Simulation summary

Compound & Symmetry & Functional & Result \\
\hline
In5P2As3 & R3m & SevenNet-0 (machine-learned potential) & volume of the unit cell (hexagonal axes, 30 atoms) 845.1 Å³ \\
Al2O3 & #148 & SevenNet-l3i5 (machine-learned potential) & volume of the unit cell (hexagonal axes) 276.1 Å³; number of atoms in the cell 30 \\
Ni2Si & #62 & rev-vdW-DF2 & volume of the unit cell (Z = 4) 130.9 Å³ \\
Al2NaRbSi2 & #129 & r²SCAN & volume of the unit cell (12 atoms) 287.5 Å³ \\
Al2Ba3MoO9 & #164 & B3LYP+SOC & volume of the unit cell (Z = 1) 190.3 Å³ \\
Ag3SSe3Ta & #160 & HSE & volume of the unit cell (hexagonal axes, Z = 3) 735.2 Å³ \\
tetragonal P2Zn3 & - & r²SCAN & volume of the unit cell (Z = 8) 730.8 Å³ \\
C6Hf2MoTa3 & #164 & SevenNet-l3i5 (machine-learned potential) & volume of the unit cell 138.4 Å³; number of atoms in the cell 12 \\
AgBr2 & #12 & HSEsol & volume of the unit cell 178.9 Å³; number of atoms in the cell 6 \\
I6InScTl2 & #146 & r²SCAN+rVV10 & volume of the unit cell (hexagonal axes) 1259 Å³; number of atoms in the cell 30 \\
Ge2IrLaSi & #107 & r²SCAN & volume of the unit cell 193.6 Å³; number of atoms in the cell 10 \\
AlGe4Mo3Si & #5 & r²SCAN & volume of the unit cell 265.7 Å³; number of atoms in the cell 18 \\
cubic B12Sc & - & SCAN+rVV10 & volume of the unit cell 402.6 Å³; number of atoms in the cell 52 \\
Ag3AuHg2O8 & P-1 & MACE-MPA-0 (machine-learned potential) & volume of the unit cell 191.7 Å³; number of formula units Z 1 \\
BaSSe2 & #113 & PBEsol+D3 & volume of the unit cell (Z = 2) 207.1 Å³ \\
C2LiMo & #166 & PET-OMat-S (machine-learned potential) & volume of the unit cell (hexagonal axes) 127.7 Å³; number of atoms in the cell 12 \\
Ba3NbO8Ta & #160 & r²SCAN & volume of the unit cell (hexagonal axes) 680.8 Å³; number of formula units Z 3; volume per atom 17.46 Å³ \\
PtS4Ti & #10 & PBE+D3(BJ) & volume of the unit cell (Z = 1) 109.0 Å³ \\
FeSiY & #129 & GGA-PBEsol & volume of the unit cell (Z = 2) 102.8 Å³; volume per atom 17.14 Å³ \\
Au2MoTi5 & #115 & DFT-LDA & volume of the unit cell 123.8 Å³; number of atoms in the cell 8 \\
NbTaTi & #42 & r²SCAN & volume of the unit cell (Z = 4) 213.4 Å³ \\
ZrTiV4N2 & Imma & r²SCAN & volume of the unit cell 397.4 Å³; number of formula units Z 4 \\
Co3Sn3Si & Cm & GGA-PBEsol & volume of the unit cell 227.5 Å³; number of formula units Z 2 \\
Ba5Cd5Zn & #38 & GGA-PBEsol & volume of the unit cell (Z = 2) 734.1 Å³; volume per atom 33.37 Å³ \\
YAlO3 & R32 & DFT-LDA & volume of the unit cell (hexagonal axes, Z = 6) 331.9 Å³ \\
FeHfMnRh & #111 & GGA-PBEsol & volume of the unit cell (Z = 4) 225.4 Å³ \\
OS3Zn4 & #215 & DFT-LDA & volume of the unit cell 133.4 Å³; number of atoms in the cell 8 \\
AlO3Rh & #194 & r²SCAN & volume of the unit cell 97.70 Å³; number of atoms in the cell 10 \\
Cd3MgSeTe3 & #156 & HSE & volume of the unit cell (8 atoms) 266.3 Å³; volume per atom 33.29 Å³ \\
Cd2Pb3Se5 & #166 & SevenNet-0 (machine-learned potential) & volume of the unit cell (hexagonal axes) 820.9 Å³; number of atoms in the cell 30 \\
CdI3Na & #148 & r²SCAN & volume of the unit cell (hexagonal axes) 1105 Å³; number of atoms in the cell 30 \\
Si4Se3S & P1 & r²SCAN+rVV10 & volume of the unit cell 190.9 Å³; number of atoms in the cell 8 \\